Simulation summary

formula; space group; method; result
Ca2Y3Te6; C2/m; r2SCAN+rVV10; "unit cell volume 715.2 Å³; number of formula units Z 2"
Sm2O2S (samarium oxysulfide); P-3m1; r2SCAN meta-GGA; "volume of the unit cell 89.05 Å³; number of formula units Z 1; volume per atom 17.81 Å³"
Y4In3Cu; Im-3m; DFT (PBEsol); "unit-cell volume 391.2 Å³; number of atoms in the cell 16; volume per atom 24.45 Å³"
Ge2Sb2Se5; P-3m1; r2SCAN+rVV10; "volume of the unit cell 223.8 Å³; number of atoms in the cell 9; volume per atom 24.87 Å³"
K16LuBi7Cl40; Cm; HSEsol; volume of the unit cell (128 atoms) 3432 Å³
ZrVTe8; P422; PET-OMat-S (machine-learned potential); cell volume V (Z = 1) 309.4 Å³
In2SeS; R3m; PBE+D3; "unit cell volume (hexagonal axes) 340.0 Å³; number of formula units Z 3"
GeO2 (germanium dioxide); P2_1/c; DFT-LDA; unit cell volume (Z = 8) 328.5 Å³